Calculated properties

formula, space group, system, theory, share of the lattice thermal conductivity that is tunnelling between modes at 300 K by the Boltzmann equation in a learned potential [%], share of the heat-carrying phonons' scattering that is by four-phonon collisions at 300 K by the Boltzmann equation in a learned potential [%], free path beyond which half of the heat is carried at 300 K by the Boltzmann equation in a learned potential [nm]
Pt₂O₃F₂, #12, temperature: 300, "Boltzmann equation in PET-MAD, on a structure that the potential relaxed and DFT didn't", 0.0, 9, 64.6
CsMg2BiTe, I4mm, temperature: 300, "Boltzmann equation in PET-MAD, on a structure that the potential relaxed and DFT didn't", 4, 21, 15.4